F-43m ScNiSb(110) on I4/mmm Pr2O2Te(103) | r2SCAN+rVV10 with HSE06 band edges (remark: 4f levels left out) | band offset VBM(ScNiSb) − VBM(Pr2O2Te) 1.35 eV | band offset CBM(ScNiSb) − CBM(Pr2O2Te) -0.537 eV